tetragonal YCo2B2C (I4/mmm, #139) was studied in DFT (r2SCAN), where its G-modulus equals 86.7 GPa, its modulus of elasticity in tension equals 226 GPa, its Poisson's ratio σ equals 0.30, its calculated density equals 6.20 g/cc, its bulk modulus of elasticity equals 190 GPa and its Ranganathan–Ostoja-Starzewski anisotropy index equals 0.49. monoclinic BaCu2(AsO4)2 (P2_1/c, #14) was studied in DFT (r2SCAN), where its G-modulus equals 23 GPa and its modulus of elasticity in tension equals 62 GPa. Within DFT (r2SCAN), CaH2P2O7 (C2/c) is found to have a G-modulus of 27.6 GPa, a modulus of elasticity in tension of 70.0 GPa, a Poisson's ratio σ of 0.27, a calculated density of 2.50 g/cc, a bulk modulus of elasticity of 47.4 GPa and a Ranganathan–Ostoja-Starzewski anisotropy index of 2.2. tetragonal TiNi2ZnAl4 (I4/mmm, #139) was studied in DFT (r2SCAN), where its G-modulus equals 87.0 GPa, its modulus of elasticity in tension equals 215 GPa, its Poisson's ratio σ equals 0.23, its calculated density equals 5.20 g/cc, its bulk modulus of elasticity equals 134 GPa and its Ranganathan–Ostoja-Starzewski anisotropy index equals 0.13. Within DFT (r2SCAN), orthorhombic Ag2Se (disilver selenide) (Pnma, #62) is found to have a G-modulus of 15.3 GPa, a modulus of elasticity in tension of 42.4 GPa, a Poisson's ratio σ of 0.39, a calculated density of 8.00 g/cc, a bulk modulus of elasticity of 61.9 GPa and a Ranganathan–Ostoja-Starzewski anisotropy index of 0.22. As measured, Ag2Se (P212121) has a density of 8 g/cm³. SrCa2MgNi (P4/mmm) was studied in DFT (r2SCAN), where its G-modulus equals 16.9 GPa, its modulus of elasticity in tension equals 42.1 GPa, its Poisson's ratio σ equals 0.25, its calculated density equals 2.63 g/cc, its bulk modulus of elasticity equals 27.7 GPa and its Ranganathan–Ostoja-Starzewski anisotropy index equals 0.12. Within DFT (r2SCAN), tetragonal YMnFeP2 (I-4m2, #119) is found to have a G-modulus of 70.5 GPa, a modulus of elasticity in tension of 168 GPa, a Poisson's ratio σ of 0.19, a calculated density of 5.85 g/cc, a bulk modulus of elasticity of 80.5 GPa and a Ranganathan–Ostoja-Starzewski anisotropy index of 1.5. YTi2Al20 (Fd-3m) was studied in DFT (r2SCAN), where its G-modulus equals 63.1 GPa, its modulus of elasticity in tension equals 155 GPa, its Poisson's ratio σ equals 0.23, its calculated density equals 3.11 g/cc, its bulk modulus of elasticity equals 94.8 GPa and its Ranganathan–Ostoja-Starzewski anisotropy index equals 0.16. monoclinic GaTe (gallium monotelluride) (C2/m, #12) was studied in r2SCAN+rVV10, where its G-modulus equals 8.6 GPa, its modulus of elasticity in tension equals 22.3 GPa, its Poisson's ratio σ equals 0.30, its calculated density equals 5.00 g/cc, its bulk modulus of elasticity equals 14.1 GPa and its Ranganathan–Ostoja-Starzewski anisotropy index equals 8.4. Measurements on GaTe (monoclinic, C2/m) find a density of 5.44 g/cm³. Within DFT (r2SCAN), tetragonal LaRh2Zn2B (P4/mmm, #123) is found to have a G-modulus of 81.1 GPa, a modulus of elasticity in tension of 202 GPa, a Poisson's ratio σ of 0.25, a calculated density of 8.21 g/cc, a bulk modulus of elasticity of 131 GPa and a Ranganathan–Ostoja-Starzewski anisotropy index of 0.34. Within DFT (r2SCAN), hexagonal Ti5CuSb3 (P6_3/mcm, #193) is found to have a G-modulus of 77 GPa and a modulus of elasticity in tension of 192 GPa. tetragonal Fe2Zn3 (I4/mmm, #139) was studied in DFT (r2SCAN), where its G-modulus equals 45.6 GPa, its modulus of elasticity in tension equals 122 GPa, its Poisson's ratio σ equals 0.34, its calculated density equals 7.96 g/cc, its bulk modulus of elasticity equals 124 GPa and its Ranganathan–Ostoja-Starzewski anisotropy index equals 6.1.